DFT results

Calculations on Cu<sub>3</sub>Si [I4/mmm] with HSE12 yield a near-Fermi-level density of states (DOS, window half-width ≈ 0.2 eV) of 0.176 states/eV per atom and a mean magnitude of the group velocity on the Fermi surface of 11.26 10⁵ m/s.
Calculations on ZrAgPdAl [F-43m] with MS1 yield a near-Fermi-level density of states (DOS, window half-width ≈ 0.2 eV) of 0.401 states/eV per atom and a mean magnitude of the group velocity on the Fermi surface of 5.065 10⁵ m/s.
With optPBE-vdW, we obtain for ordered PbGe<sub>0.75</sub>Sn<sub>0.25</sub> [Cmm2] (+3% biaxial strain in (100), no Poisson relaxation) a near-Fermi-level density of states (DOS, window half-width ≈ 0.2 eV) of 0.319 states/eV per atom.
Calculations on CGe<sub>2</sub>Si<sub>5</sub> [P3m1] (applied [11-20]–[1-100] shear of +0.75%) with WC yield a near-Fermi-level density of states (DOS, window half-width ≈ 0.2 eV) of 0.088 states/eV per atom.